LaPbAlNbO6 (P4/nmm) was studied in MACE-MPA-0 (machine-learned potential), where its volume of the unit cell (20 atoms) equals 252.5 Å³ and its volume per atom equals 12.63 Å³.
NiPtV (Imm2) was studied in PBE, where its unit cell volume equals 78.89 Å³, its number of atoms in the cell equals 6 and its volume per atom equals 13.15 Å³.
Ba$_{2}$Fe$_{2}$Ge$_{2}$N (C2/m) was studied in r2SCAN, where its conventional cell volume (Z = 2) equals 313.3 Å³ and its volume per atom equals 22.38 Å³.
O$_{6}$Si$_{2}$Sn (C2) was studied in SevenNet-0 (machine-learned potential), where its unit-cell volume (18 atoms) equals 270.1 Å³.
Within SevenNet-l3i5 (machine-learned potential), CrF$_{6}$Li$_{2}$Na (R-3) is found to have a cell volume V (hexagonal axes) of 351.7 Å³ and a number of formula units Z of 3.
GeRh$_{2}$Ti (I4/mmm) was studied in HSE06, where its unit cell volume (Z = 2) equals 111.3 Å³.
Within r2SCAN, AgCuF$_{2}$Se$_{2}$Sr$_{2}$ (P-4m2) is found to have a unit cell volume (Z = 1) of 153.8 Å³.
Ge$_{3}$PtSr (I4mm) was studied in r2SCAN, where its volume of the unit cell equals 206.0 Å³, its number of atoms in the cell equals 10 and its volume per atom equals 20.60 Å³.
HfI$_{4}$Se$_{4}$Zr (P1) was studied in PET-OMat-S+D3(BJ) (machine-learned potential), where its cell volume V equals 307.0 Å³ and its number of atoms in the cell equals 10.
Al$_{2}$PSb (Cm) was studied in HSE06, where its unit cell volume equals 392.3 Å³ and its number of formula units Z equals 4.
Within SevenNet-0 (machine-learned potential), BiNa$_{6}$O$_{8}$Sb (P2) is found to have a unit cell volume (16 atoms) of 211.6 Å³ and a volume per atom of 13.23 Å³.
Within PBE+D3(BJ), pyrite-type P$_{2}$Si (Pa-3) is found to have a unit cell volume (12 atoms) of 182.7 Å³.